Simulation summary

Formula, Space group, System, Method, Remark, Result
RbCuO, "I4/mmm, No. 139", -, DFT-r2SCAN, -, phonon entropy at 50 K 16.8 J/(mol K); phonon entropy at 100 K 42.3 J/(mol K); phonon entropy at 200 K 78.6 J/(mol K); phonon entropy at 298 K 103.5 J/(mol K); phonon entropy at 600 K 151.8 J/(mol K); phonon entropy at 1000 K 189.0 J/(mol K)
CsAg2I3, "Pnma, No. 62", -, r2SCAN+rVV10, -, CV at 50 K 108.0 J/(mol K); CV at 100 K 136.2 J/(mol K); CV at 200 K 145.8 J/(mol K); CV at 298 K 148.2 J/(mol K); CV at 600 K 149.4 J/(mol K); CV at 1000 K 149.4 J/(mol K)
ordered Hf0.5Zr0.5O2, "I4_1md, No. 109", -, DFT-r2SCAN, -, phonon entropy at 50 K 3.6 J/(mol K); phonon entropy at 100 K 14.4 J/(mol K); phonon entropy at 200 K 38.1 J/(mol K); phonon entropy at 298 K 59.1 J/(mol K); phonon entropy at 600 K 104.1 J/(mol K); phonon entropy at 1000 K 140.7 J/(mol K)
Mo2Si, "I4/mcm, No. 140", -, PBEsol+DMFT, -, Sommerfeld coefficient γ 5.976 mJ/(mol K²)
Ni2In with Cu on 2 of 16 Ni sites and Sb on 2 of 8 In sites, -, -, DFT-r2SCAN, -, volumetric change from elements to compound -16.15 %; ΔHf -0.0595 eV/atom; energy relative to competing phases 0.0942 eV/atom
a-Y0.47Al0.31Hf0.22O1.61, -, -, r2SCAN+rVV10, a learned potential made the glass, S_vib(300 K) 2.26 k_B per atom; zero-point energy (ZPE) 70.6 meV/atom
Ca2Cu2Ga, "Immm, No. 71", temperature: 300, "self-consistent phonons (a learned potential corrected by r2SCAN, on DFT's structure as the potential relaxed it when warm)", -, "S_vib (300 K, SCPH, r2SCAN-corrected MLIP) 185.5 J/(mol K); onset temperature of phonon stability (SCPH, ML potential corrected to r²SCAN) 0.0 K; anharmonicity measure σ^A at 300 K without zero-point motion (SCPH, r2SCAN-corrected potential) 0.27"
BiFe2ScO6, "R3, No. 146", -, r2SCAN+U, -, CV at 50 K 28 J/(mol K); CV at 100 K 80 J/(mol K); CV at 200 K 161 J/(mol K); CV at 298 K 200 J/(mol K); CV at 600 K 235 J/(mol K); CV at 1000 K 244 J/(mol K)